Calculated properties

[SevenNet-0 (machine-learned potential)] N4Si2Zr [#122]: unit cell volume (28 atoms) = 302.8 Å³, volume per atom = 10.81 Å³